AlO(OH) [Pmn21] was studied in G0W0 from r²SCAN, where its theoretical excess of the least direct gap over the band gap by G0W0, before the exciton equals 0.01 eV.
Within G0W0 from r²SCAN, pyrite-type MgSe2 [Pa-3] is found to have a theoretical excess of the least direct gap over the band gap by G0W0, before the exciton of 0.19 eV.
Within G0W0 from r²SCAN, cubic CaTiO3 [Pm-3m] is found to have a theoretical excess of the least direct gap over the band gap by G0W0, before the exciton of 0.51 eV.